Calculated properties

Formula  Symmetry  Theory  Result
zinc-blende GaP  No. 216  PBEsol+D3(BJ)  unit cell volume 161.0 Å³; number of atoms in the cell 8
BaMgGe  No. 216  LDA  unit cell volume (12 atoms) 366.3 Å³
HfTi₂NbN₄  No. 25  MACE-MPA-0 (machine-learned potential)  unit cell volume 84.02 Å³; number of atoms in the cell 8
Cd₆Mg₂Se₅Te₃  No. 156  GAM  unit cell volume 531.0 Å³; number of atoms in the cell 16